Computed values

| Crystal | Space group | Method | Result |
|---|---|---|---|
| monoclinic C5H10F2N2 | C2/c | r²SCAN+rVV10 | DOS effective mass md* of the conduction band 5.4 m_0; effective density of states in the conduction band at 300 K 3.1e+20 per cm³; spacing of the two lowest CBs 0.07 eV; mh 4.3 m_0; hole density-of-states effective mass 8.1 m_0; effective density of states in the valence band at 300 K 5.7e+20 per cm³ |
| Mn3Fe2Ti(PO4)6 | P1 | r²SCAN+U | DOS effective mass md* of the conduction band 1.6 m_0; effective density of states in the conduction band at 300 K 4.9e+19 per cm³; ΔE to next CB (same spin) 0.15 eV; separation between the spin-up and spin-down conduction band minima 0.78 eV; hole density-of-states effective mass 17 m_0; effective density of states in the valence band at 300 K 1.7e+21 per cm³ |
| orthorhombic RbGd2CuSe4 | Cmcm | r²SCAN+rVV10 | DOS effective mass md* of the conduction band 1.0 m_0; effective density of states in the conduction band at 300 K 2.6e+19 per cm³; ΔE to next CB (same spin) 0.00 eV; mh 0.85 m_0; hole density-of-states effective mass 1.1 m_0; effective density of states in the valence band at 300 K 2.7e+19 per cm³ |
| triclinic NiP2O7 | P-1 | r²SCAN+U | DOS effective mass md* of the conduction band 1.4 m_0; effective density of states in the conduction band at 300 K 4.2e+19 per cm³; spacing of the two lowest CBs 0.37 eV; mh 8.2 m_0; hole density-of-states effective mass 10 m_0; effective density of states in the valence band at 300 K 8.4e+20 per cm³ |